{"formula": "La3Sb", "sg": "Pm-3m", "xc": "DFT-r2SCAN", "unit cell volume (4 atoms) [Å³]": 125.4}